wolframite-type MnReO4; r²SCAN+U; effective mass m_n* for electrons 20° away from [101]: 2.1 m0; m_e* along b: 3.5 m0; m_e* (21° from [100]): 4.5 m0
LaDy3S6 [P21/m]; DFT (r2SCAN); m_e* along b: 0.45 m0; electron effective mass in a direction tilted 15 degrees from the perpendicular to the ab plane: 0.87 m0; m_e* (15° from [100]): 1.4 m0
BaSF [C2/m]; DFT (r2SCAN); effective mass of electrons at an angle of 9° to the normal of the (100) plane: 1.3 m0; effective electron mass at 9° to the c direction: 2.6 m0; m_e* along b: 5.2 m0
CoAlTeO6 [C2/c]; r²SCAN+U; electron effective mass along the a axis: 5.8 m0; m_e* along b: 7.9 m0; m_e* along c: 50 m0
RbHgAlF6 [P312]; DFT (r2SCAN); m_e* (∥ ab): 0.77 m0; m_e* along c: 1.3 m0
CaNpZrO6 [P-31c]; DFT (r2SCAN); m_e* (∥ ab): 21 m0
C10H20CuN2O6 [P21/c]; r²SCAN+rVV10; m_e* along b: 16 m0
AgIrF5 [C2/c]; DFT (r2SCAN); effective electron mass at 15° to the c direction: 3.7 m0; effective mass of electrons at an angle of 15° to the normal of the (100) plane: 31 m0
Li4NiTaO6 [C2]; r²SCAN+U; m_e* along b: 2.9 m0; electron effective mass in a direction tilted 7 degrees from the perpendicular to the ab plane: 3.7 m0; m_e* (7° from [100]): 10 m0
Na3In2CrO6 [C2/m]; r²SCAN+U; m_e* along b: 0.35 m0; electron effective mass along the a axis: 0.35 m0; conduction-band effective mass normal to the (001) plane: 0.47 m0
CsCaInS3 [Cmcm]; r²SCAN+rVV10; electron effective mass along the a axis: 0.25 m0; m_e* along c: 0.43 m0; m_e* along b: 0.69 m0
Na2AgSb [Cmcm]; r²SCAN+rVV10; m_e* along b: 0.24 m0; m_e* along c: 0.52 m0; electron effective mass along the a axis: 0.76 m0
Fr5BrF4 [C2/m]; r²SCAN+rVV10; conduction-band effective mass along the [101] axis: 0.32 m0; m_e* along b: 0.34 m0; effective mass m_n* for electrons 14° away from [10−1]: 0.35 m0
AgInI2 [C2/m]; r²SCAN+rVV10; m_e* along b: 0.32 m0; effective mass of electrons at an angle of 5° to the normal of the (100) plane: 0.37 m0; effective electron mass at 5° to the c direction: 0.92 m0
RbKSeO3 [P-3m1]; DFT (r2SCAN); m_e* (∥ ab): 1.4 m0; m_e* along c: 2.2 m0
Sr3Ga3N5 [P-1]; DFT (r2SCAN); effective electron mass at 36° to the c direction: 0.21 m0; effective mass of electrons at an angle of 35° to the normal of the (100) plane: 0.24 m0; effective mass of electrons at an angle of 22° to the crystallographic b axis: 0.27 m0
SrLaCuSe3 [Pnma]; r²SCAN+rVV10; m_e* along b: 0.44 m0; electron effective mass along the a axis: 0.55 m0; m_e* along c: 0.78 m0
YCuSe2 [P2/m]; DFT (r2SCAN); effective mass m_n* for electrons 10° away from [10−1]: 0.29 m0; effective mass m_n* for electrons 5° away from [101]: 0.45 m0; m_e* along b: 0.65 m0
Al2SnSe4 [I4/m]; r²SCAN+rVV10; m_e* (∥ ab): 0.71 m0; m_e* along c: 0.31 m0
RbCuMgCl6 [C2]; r²SCAN+rVV10; m_e* along b: 1.3 m0; effective mass m_n* for electrons 3° away from [101]: 13 m0; effective mass m_n* for electrons 7° away from [10−1]: 44 m0
BaLaCuTe2S [Cmcm]; r²SCAN+rVV10; electron effective mass along the a axis: 0.33 m0; m_e* along b: 0.60 m0; m_e* along c: 0.84 m0
RbAg2Pb2F7 [Immm]; DFT (r2SCAN); m_e* along c: 0.45 m0; electron effective mass along the a axis: 0.50 m0; m_e* along b: 0.65 m0
C10H22O2Sn [P-1]; r²SCAN+rVV10; effective mass m_n* for electrons 17° away from [10−1]: 1.8 m0; effective mass m_n* for electrons 16° away from [101]: 3.2 m0; electron effective mass at 2° from the normal to the ac plane: 34 m0
KNaPrNbO5 [P4/nmm]; DFT (r2SCAN); m_e* (∥ ab): 0.77 m0; m_e* along c: 1.2 m0
Cs2MgCdP2 [P-4m2]; r²SCAN+rVV10; m_e* (∥ ab): 0.27 m0; m_e* along c: 1.1 m0
NiRhIO6 [P-31c]; DFT (r2SCAN); m_e* (∥ ab): 1.9 m0; m_e* along c: 1.8 m0
Y3ScC2Se2 [P3m1]; DFT (r2SCAN); m_e* (∥ ab): 0.23 m0; m_e* along c: 0.79 m0
Hg2OCl [C2/c]; r²SCAN+rVV10; effective electron mass at 8° to the c direction: 0.43 m0; effective mass of electrons at an angle of 8° to the normal of the (100) plane: 0.63 m0; m_e* along b: 3.6 m0
KNbSe2 [P63/mmc]; DFT (r2SCAN); m_e* (∥ ab): 1.1 m0; m_e* along c: 0.58 m0
C14H11ClN2OS [P-1]; r²SCAN+rVV10; electron effective mass in a direction tilted 18 degrees from the perpendicular to the ab plane: 2.0 m0; m_e* (24° from [100]): 11 m0; effective mass of electrons at an angle of 7° to the crystallographic b axis: 36 m0
Tl2TeSe4 [C2/m]; r²SCAN+rVV10; effective mass of electrons at an angle of 12° to the normal of the (100) plane: 0.14 m0; effective electron mass at 12° to the c direction: 0.30 m0; m_e* along b: 0.37 m0
Cs2LiInBi2 [Ibam]; r²SCAN+rVV10; electron effective mass along the a axis: 0.33 m0; m_e* along c: 0.43 m0; m_e* along b: 1.9 m0